Simulation summary

NiO (space group P63mc) | r²SCAN | volume of the unit cell (Z = 2): 43.12 Å³ | volume per atom: 10.78 Å³
hexagonal Ag1 Ba1 Bi1 (space group P6_3/mmc) | WC | volume of the unit cell: 192.7 Å³ | number of formula units Z: 2